Calculated properties

Within r2SCAN+D3, Zr2Pt2GaSb [Pmn2_1, orthorhombic] is found to have a density ρ of 10.34 g/cm³ and a formation energy ΔEcp relative to the most competing phases of -91 meV/atom.

Within GGA-PBEsol, Ni3Si8 [Pm-3m, cubic] is found to have a density ρ of 4.44 g/cm³ and a total density of states (TDOS) at EF of 0.29 per eV per atom.

Ag3Sn [Pm-3m, cubic] was studied in r²SCAN, where its density ρ equals 9.73 g/cm³, its formation energy ΔEcp relative to the most competing phases equals 43 meV/atom, its atomisation energy per atom equals 2.92 eV/atom and its total density of states (TDOS) at EF equals 0.29 per eV per atom. As measured, Ag3Sn (Cu3Ti type (oP8), Pmmn) has a density of 9.93 g/cm³.

Within r2SCAN+D4, Ge3Te2Se [P3m1] is found to have a density ρ of 5.79 g/cm³.

Within r2SCAN+rVV10, Ba5Te4I4Cl2 [P4/n, tetragonal] is found to have a density ρ of 5.20 g/cm³ and an atomisation energy per atom of 3.93 eV/atom.

KAg2PS4 [I-42m, tetragonal] was studied in r2SCAN+rVV10, where its density ρ equals 3.89 g/cm³, its formation energy ΔEcp relative to the most competing phases equals -27 meV/atom and its atomisation energy per atom equals 3.48 eV/atom.

Within r²SCAN, Ca3SbN [P6_3/mmc, hexagonal] is found to have a density ρ of 3.67 g/cm³, a formation energy ΔEcp relative to the most competing phases of 11 meV/atom and an atomisation energy per atom of 4.00 eV/atom.

Within GGA-PBE, Cs2PtP2 [Cmcm, orthorhombic] is found to have a density ρ of 5.23 g/cm³ and an atomisation energy per atom of 3.35 eV/atom.

Within r²SCAN, LiCuBe [P4/nmm] is found to have a density ρ of 3.61 g/cm³, an atomisation energy per atom of 3.13 eV/atom and a total density of states (TDOS) at EF of 0.30 per eV per atom.

Within r2SCAN+rVV10, KH3PO4F [P6_3, hexagonal] is found to have a density ρ of 2.45 g/cm³, a formation energy ΔEcp relative to the most competing phases of 47 meV/atom and an atomisation energy per atom of 4.29 eV/atom.

PbBi2S4 [R-3m] was studied in r²SCAN, where its density ρ equals 6.60 g/cm³, its formation energy ΔEcp relative to the most competing phases equals 21 meV/atom and its atomisation energy per atom equals 3.22 eV/atom. Experiment gives PbBi2S4 (galenabismuthite, Pnma) a density of 7.04 g/cm³ (298 K, specific gravity).

Within r²SCAN, Ba3O2(O2) [I4/mmm, tetragonal] is found to have a density ρ of 5.73 g/cm³, a formation energy ΔEcp relative to the most competing phases of 33 meV/atom and an atomisation energy per atom of 4.94 eV/atom.

Within r²SCAN, NaRhH4 [Cmcm] is found to have a density ρ of 4.01 g/cm³, a formation energy ΔEcp relative to the most competing phases of 41 meV/atom and an atomisation energy per atom of 2.88 eV/atom.

Within r²SCAN, TmMg4Ir4 [I4/m, tetragonal] is found to have a density ρ of 11.10 g/cm³ and a total density of states (TDOS) at EF of 0.635 per eV per atom.

MnFe3SiN5 [Cc] was studied in r²SCAN, where its density ρ equals 4.86 g/cm³, its formation energy ΔEcp relative to the most competing phases equals 41 meV/atom and its atomisation energy per atom equals 5.04 eV/atom.

LiCu2NbS4 [P-42m] was studied in r²SCAN, where its density ρ equals 3.24 g/cm³, its formation energy ΔEcp relative to the most competing phases equals 13 meV/atom and its atomisation energy per atom equals 4.37 eV/atom.

Within r2SCAN+rVV10, HgB2S4 [P2_1/c, monoclinic] is found to have a density ρ of 4.04 g/cm³, a formation energy ΔEcp relative to the most competing phases of 14 meV/atom and an atomisation energy per atom of 4.06 eV/atom.

Within r2SCAN+rVV10, Rb2PdS6 [C2/m, monoclinic] is found to have a density ρ of 3.44 g/cm³, a formation energy ΔEcp relative to the most competing phases of 42 meV/atom and an atomisation energy per atom of 3.37 eV/atom.

Within r²SCAN, Fe3Ir [Pm-3m, cubic] is found to have a density ρ of 11.42 g/cm³, a formation energy ΔEcp relative to the most competing phases of 150 meV/atom, an atomisation energy per atom of 5.29 eV/atom and a total density of states (TDOS) at EF of 0.97 per eV per atom.

Within r2SCAN+rVV10, SiCH2Cl2 [Cc, monoclinic] is found to have a density ρ of 1.95 g/cm³, a formation energy ΔEcp relative to the most competing phases of -11 meV/atom and an atomisation energy per atom of 4.10 eV/atom.

Within r²SCAN, IrPt8 [R-3, rhombohedral] (no spin) is found to have a density ρ of 21.33 g/cm³, an atomisation energy per atom of 5.81 eV/atom and a total density of states (TDOS) at EF of 1.681 per eV per atom.

Within r²SCAN, Na2BaZn [Fm-3m, cubic] is found to have a density ρ of 3.14 g/cm³, a formation energy ΔEcp relative to the most competing phases of 235 meV/atom and an atomisation energy per atom of 1.28 eV/atom.

Li2MnVO4 [Imma] was studied in r2SCAN+rVV10, where its density ρ equals 4.33 g/cm³ and its atomisation energy per atom equals 5.27 eV/atom.

Ru2Sn3 [P-4c2] was studied in r²SCAN, where its density ρ equals 9.69 g/cm³, its formation energy ΔEcp relative to the most competing phases equals -9 meV/atom and its atomisation energy per atom equals 4.63 eV/atom.